First-principles data

Mg3HgZn4S8 [P3m1] by HSE06 -> calculated bandgap energy 2.22 eV
AgNiRhRu [Cmm2] by PBEsol -> DOS near E_F (about ±0.2 eV) 1.407 states/eV per atom, average band velocity magnitude at E_F 2.710 10⁵ m/s